First-principles data

r²SCAN gives K4HgP2(11-20) surface [No. 166] (14.0 Å thick layer) a surface ionization potential (IP) of 2.79 eV.
r²SCAN gives Ba4Sn3O10(010) surface [No. 64] (top layer O, then Ba and Sn, from the bulk band edges) a surface ionization potential (IP) of 4.61 eV.
HSE predicts that the (101) surface of PdSe [P42/mmc] (9.5 Å film) has a surface ionization potential (IP) of 5.69 eV.
HSE predicts that cubic perovskite RbNiF3(210) surface (top layer 0.5 F (out of RbF), then NiF1.5 (out of NiF2) and RbF, from the bulk band edges) has a surface ionization potential (IP) of 8.42 eV.
HSE gives Pb3Sn3SeTe5(110) surface [No. 10] (7.7 Å thick layer) a surface ionization potential (IP) of 5.03 eV.
HSE predicts that BaMgSi(001) surface [No. 62] (top layer Ba, then Si, from the bulk band edges) has a surface ionization potential (IP) of 1.98 eV.
r²SCAN predicts that the (10-10) surface of SmH3 [P-3c1] (ending in H over SmH2, from the bulk band edges) (remark: 4f levels left out) has a surface ionization potential (IP) of 2.70 eV.
r²SCAN predicts that an isolated sheet of ordered HfS0.5Se1.5 [No. 10] (2 layers thick) has a surface ionization potential (IP) of 5.95 eV.
GGA-PBEsol predicts that an isolated sheet of CuC4N2H4Cl2 has an ionization potential (IP) of 5.30 eV.
HSE gives SmBS3(100) surface [No. 33] (top layer half a layer of S, then Sm, B, S, S, S, S, B, Sm and 2 S, from the bulk band edges) (remark: 4f levels left out) a surface ionization potential (IP) of 6.59 eV.
HLE17 predicts that BaZrN2(100) surface [No. 129] (8.3 Å thick layer) has a surface ionization potential (IP) of 3.44 eV.
HSE gives the (001) surface of CaVO3 [P-1] (ending in Ca over 3 O, from the bulk band edges) a surface ionization potential (IP) of 4.01 eV.
r²SCAN+rVV10 predicts that Ca3CdO4(100) surface [No. 59] has a surface ionization potential (IP) of 4.52 eV.
HSE gives Ba2TiSe4(001) surface [No. 11] (top layer Ba, then Se, from the bulk band edges) a surface ionization potential (IP) of 4.65 eV.
r²SCAN+rVV10 gives Rb2HgAsI6(111) surface [No. 225] a surface ionization potential (IP) of 5.75 eV.
HSE gives defect zinc-blende Si3P4(110) surface (top layer SiP2, then P, from the bulk band edges) a surface ionization potential (IP) of 5.99 eV.
DFT-LDA gives a sheet of SnTe an ionization potential (IP) of 4.20 eV.
HSE gives the (001) surface of La2MoN4 [P21/c] (ending in LaN over N, from the bulk band edges) a surface ionization potential (IP) of 3.92 eV.
WC predicts that an isolated sheet of SnMgSSe (biaxially strained in plane by +1.5%) (remark: doubtful) has an ionization potential (IP) of 5.77 eV.
r²SCAN predicts that 2H-AlN(10-10) surface has a surface ionization potential (IP) of 5.79 eV. Measurements on AlN (P63mc) find a surface ionisation energy of 9.5 eV (air-exposed epitaxial film, unchanged after sputter and anneal, synchrotron ARUPS).
HSE predicts that Bi3InMo2O12(100) surface [No. 15] (top layer O, then O and Mo, from the bulk band edges) has a surface ionization potential (IP) of 7.64 eV.
r²SCAN predicts that the (201) surface of Li4Sr2CaSi2N6 [C2/m] has a surface ionization potential (IP) of 2.90 eV.
r²SCAN predicts that γ-BaP2O6(10-1) surface (top layer 2 O, then O, from the bulk band edges) has a surface ionization potential (IP) of 7.68 eV.
HSE gives C2H7GdO8S(001) surface [No. 2] (top layer H, then H, from the bulk band edges) a surface ionization potential (IP) of 7.88 eV.
HSE gives RhF3(10-11) surface [No. 167] (top layer half a layer of Rh, then F, from the bulk band edges) a surface ionization potential (IP) of 7.65 eV.
HSE gives Ga5N2P2Sb(11-20) surface [No. 160] (5.5 Å thick layer) (remark: doubtful: this k-mesh is coarse for a metal) a surface ionization potential (IP) of 4.90 eV.
DFT-LDA predicts that the (110) surface of thortveitite-type Sc2Ge2O7 [C2/m] (10.3 Å film) has a surface ionization potential (IP) of 7.63 eV.
HSE predicts that SnS(010) surface [No. 63] (top layer Sn, then S, from the bulk band edges) has a surface ionization potential (IP) of 5.06 eV. Experimentally, SnS (Pnma) has a surface ionisation energy of 4.71 eV (single crystal, 300 K, XPS).
HSE gives BaAgSF(101) surface [No. 129] (top layer Ba, then AgF, from the bulk band edges) a surface ionization potential (IP) of 3.46 eV.
r²SCAN predicts that Y2CuO4(111) surface [No. 64] (top layer O, then 2 Cu, from the bulk band edges) has a surface ionization potential (IP) of 5.76 eV.
HSE predicts that olivine FePO4(110) surface [No. 62] (top layer O, then O, P, half a layer of O, Fe, half a layer of O, O, O and P, from the bulk band edges) has a surface ionization potential (IP) of 11.35 eV.
r²SCAN predicts that ordered Ga0.5Al0.5P(100) surface [No. 115] (top layer AlP, then GaP, from the bulk band edges) has a surface ionization potential (IP) of 5.65 eV.